Computed values

(103)-oriented Ba2TmCu3O6 surface (No. 123), O-terminated, with O and O beneath
functional: r2SCAN
γ_surf: 0.94 J/m2

Sc3Ru3AsP2 (P-62m)
functional: r2SCAN
bulk modulus: 182 GPa

amorphous carbon-hydrogen (51 at.% C and 49 at.% H, 2.168 g/cm3)
functional: r2SCAN+rVV10
remark: a learned potential made the glass
modulus of elasticity in tension: 234.613 GPa
average number of nearest neighbors per atom: 3.758
average bond length: 1.499 angstrom
ΔE_form: 0.164 eV per atom
hydrostatic pressure P: 24.100 GPa

IrPd7 (No. 225)
functional: HSE06
remark: doubtful
density of states within about 0.2 eV of the Fermi energy: 1.184 states/eV per atom

Sc3AlC3 (No. 62)
functional: r2SCAN
me* (DOS): 0.49 m_e
conduction-band effective DOS at 300 K: 8.7e+18 cm^-3
energy difference between the first and second conduction bands: 0.38 eV
hole effective mass: 0.58 m_e
hole DOS effective mass: 2.1 m_e
Nv at 300 K: 7.6e+19 cm^-3

cubic Li(100)/tetragonal ZrSiS(001) interface
functional: r2SCAN+rVV10
separation work: 1.20 J/m2
shortest film–substrate distance: 2.44 angstrom
work function difference (Li minus ZrSiS): -1.81 eV

BaNi2N4 (No. 65)
functional: r2SCAN
unscreened intraband plasma energy: 4.07 eV
minimum unscreened plasma energy over polarizations: 1.17 eV
ħω of the lowest plasmon: 6.72 eV
αs (opaque sample): 58 %
spectral width of the indefinite-permittivity range: 1.44 eV

TiMo4Co (C2/m)
functional: PET-OMat-S (machine-learned potential)
wavenumber of the lowest-lying optical phonon at the Brillouin zone centre (negative if imaginary): 127.8 cm⁻¹

Ba2ScAlS5 (No. 36)
functional: r2SCAN+rVV10
shear elastic modulus: 26.2 GPa
modulus of elasticity in tension: 66.8 GPa
lateral contraction ratio ν: 0.28
theoretical density: 3.77 g/cm³
K: 49.0 GPa
universal elastic anisotropy index: 0.90

Cu2AuSnSe4 (No. 121)
functional: r2SCAN
bulk modulus: 66 GPa

FeScIn2O6 (R3)
functional: HSE06
calculated band-gap energy: 3.90 eV

LaAg4Zn8 (I4/mmm)
functional: r2SCAN
unscreened intraband plasma energy: 5.04 eV
minimum unscreened plasma energy over polarizations: 4.69 eV
ħω of the lowest plasmon: 10.27 eV
plasmonic FOM (−Re ε/Im ε) at 633 nm: 0.83
αs (opaque sample): 24 %
visible transmittance T_vis at a film thickness of 10 nm: 28 %

Ta2Nb7 (No. 12), +2% biaxial strain in the (100) plane, other dimensions held
functional: r2SCAN
density of states within about 0.2 eV of the Fermi energy: 1.456 states/eV per atom
ΔE vs. the undeformed cell: 16.55 meV atom⁻¹
⟨σ∥⟩ (tension positive): 7.015 GPa

ordered Hf1.5Zr0.5C (No. 6)
functional: PBEsol
formation enthalpy: -0.71 eV per atom

CaPt2Zn4 (No. 136)
functional: r2SCAN
unscreened intraband plasma energy: 5.98 eV
minimum unscreened plasma energy over polarizations: 5.42 eV
ħω of the lowest plasmon: 6.89 eV
plasmonic FOM (−Re ε/Im ε) at 633 nm: 0.46
αs (opaque sample): 35 %
visible transmittance T_vis at a film thickness of 10 nm: 30 %

a-Si0.62Al0.31Y0.07O1.81
functional: r2SCAN
remark: a learned potential made the glass
energy of formation per atom: -3.025 eV per atom